Simulation summary

We ran r²SCAN on orthorhombic Zr2As (space group Pnma) and found that its G-modulus is 67.1 GPa, its elastic modulus is 171 GPa, its Poisson ratio is 0.28, its mass density is 7.15 g/cm³, its bulk modulus of elasticity is 129 GPa and its Ranganathan–Ostoja-Starzewski anisotropy index is 0.54. We ran r²SCAN on monoclinic NiB2O4 (space group C2/c) and found that its G-modulus is 126 GPa and its elastic modulus is 315 GPa. When tetragonal Y2O2Te (space group I4/mmm) is calculated with r²SCAN, the G-modulus is 42 GPa and the elastic modulus is 109 GPa. When Cu3Mn4ThO12 (space group Im-3) is calculated with r²SCAN+U, the G-modulus is 89.8 GPa, the elastic modulus is 236 GPa, the Poisson ratio is 0.31, the mass density is 6.94 g/cm³, the bulk modulus of elasticity is 212 GPa and the Ranganathan–Ostoja-Starzewski anisotropy index is 0.14.